Simulation summary

Within r²SCAN, KAg3TiSe4 (space group P-43m, cubic) is found to have a unit cell volume of 261.8 Å³ and a number of atoms in the cell of 9.

Ga2Al5BN8 (space group P3m1, trigonal) was studied in SevenNet-0 (machine-learned potential), where its cell volume V (16 atoms) equals 165.5 Å³.

Ru7In3 (space group C2/m, monoclinic) was studied in HSE12s, where its unit cell volume (20 atoms) equals 302.3 Å³ and its volume per atom equals 15.11 Å³.

L12 Pt3In (space group Pm-3m, cubic) was studied in PET-OMat-S (machine-learned potential), where its volume of the unit cell (4 atoms) equals 66.31 Å³ and its volume per atom equals 16.58 Å³.

InB3P4 (space group Cm) was studied in HSE06, where its unit cell volume equals 232.7 Å³ and its number of atoms in the cell equals 16.

Within r²SCAN, ScGa2Al2 (space group I4/mmm, tetragonal) (remark: doubtful: two programs disagree under PBEsol) is found to have a volume of the unit cell (Z = 2) of 178.2 Å³.

Within HSE06, Hf2TaNi (space group P4/mmm, tetragonal) is found to have a unit cell volume of 72.41 Å³ and a number of atoms in the cell of 4.

Within HSEsol, RbK2Cu3P2 (space group R-3m, rhombohedral) is found to have a conventional cell volume (hexagonal axes, 24 atoms) of 560.2 Å³.

Mg2SiGeO6 (space group C2/m) was studied in revPBE0, where its unit-cell volume equals 174.1 Å³ and its number of formula units Z equals 2.

ThCr2Si2-type SmCo2P2 was studied in SevenNet-0 (machine-learned potential), where its volume of the unit cell (Z = 2) equals 144.5 Å³.

HfPdZnSi2 (space group I-4m2, tetragonal) was studied in PET-OMat-S (machine-learned potential), where its volume of the unit cell equals 155.9 Å³ and its number of formula units Z equals 2.

Al3PAsSb (space group P3m1) was studied in PBEsol, where its conventional cell volume (6 atoms) equals 144.3 Å³.